Computed values

Task: estimate the GGA-PBEsol result for ellisite (AsS$_3$Tl$_3$) [#160].
Answer: calculated smallest direct gap 0.718 eV

Task: estimate the r²SCAN result for Au$_5$GeIn [#123].
Answer: field gradient Vzz (In) -3.72 ×10²¹ V/m², field gradient's asymmetry (In) 0.00, quadrupole coupling size (In) 69.4 MHz, highest NQR line (In) 11.6 MHz, field gradient Vzz (Ge) 6.76 ×10²¹ V/m² and field gradient's asymmetry (Ge) 0.00

Task: estimate the r²SCAN+rVV10 result for AcPu$_2$Se$_6$Tl$_3$ [#12].
Answer: largest spin moment within a sphere 4.83 μB

Task: estimate the r²SCAN result for CsIrO$_6$W [#74].
Answer: states at the Fermi level per eV per atom of its element (Ir 5d) 1.46, states at the Fermi level per eV per atom of its element (W 5d) 0.15 and states at the Fermi level per eV per atom of its element (O 2p) 0.22

Task: estimate the r²SCAN result for Ca$_2$IrRuSi$_2$ [#115].
Answer: reflectance (450 nm) 39 %, reflectance (550 nm) 44 %, reflectance (633 nm) 51 % and reflectance (650 nm) 52 %

Q: What does r²SCAN give for As$_4$SiSnZn$_2$ [#121]?
A: The rms displacement along one axis at 298 K (Zn) is 0.105 Å, the rms displacement along one axis at 298 K (Sn) is 0.092 Å, the rms displacement along one axis at 298 K (Si) is 0.086 Å and the rms displacement along one axis at 298 K (As) is 0.089 Å.

Task: estimate the HSE06 result for Bi$_3$Sb$_2$ [#8].
Answer: calculated band gap 0.0 eV

Task: estimate the r²SCAN result for AlPO4 [C2].
Answer: elastic constant (C44) 10.3 GPa, elastic constant (C55) 35.8 GPa, elastic constant (C66) 24.5 GPa, elastic constant (C15) -10.5 GPa, elastic constant (C25) 5.8 GPa and elastic constant (C35) -4.8 GPa

Q: What does r²SCAN+rVV10 give for Ra$_3$Se$_2$Te [#164]?
A: The electron mass (in the ab plane) is 0.42 m_e and the electron mass (along c) is 0.43 m_e.

Q: What does r²SCAN+rVV10 give for the Nb$_4$N$_5$ (001) (I4/m)/ScN (100) (Fm$\bar{3}$m) interface (remark: this method failed a lab check: work of separation)?
A: The work of separation is 3.40 J/m².

Q: What does r²SCAN give for the N$_2$ScTa (10$\bar{1}$1) surface [#194] (outermost layer a half-occupied layer of Sc, subsurface Ta)?
A: The outer atoms move out from slab middle (Sc) is -0.13 Å.

Task: estimate the HSE06 result for Fe$_2$Pt$_7$ [#69].
Answer: calculated band gap 0.0 eV

Task: estimate the r²SCAN+rVV10 result for Cd$_3$Hg$_3$Sb$_3$Se$_{12}$SnTl [#146].
Answer: net magnetic moment 0.0 μB/atom

Task: estimate the r²SCAN result for GeLaPt [#187].
Answer: interband ε2 (3 eV) 11 and interband ε2 (5 eV) 8.7

Task: estimate the r²SCAN+rVV10 result for thallium tetrachloroaurate [#15].
Answer: mean electron effective mass 3.80 m_e

Q: What does GGA-PBEsol give for Al$_3$AsP$_2$ [#119]?
A: The lowest optical phonon at the zone centre (negative if imaginary) is 101.8 cm⁻¹, the mean electronic relative permittivity is 8.741 and the long-wavelength refractive index (mean over directions) is 2.957.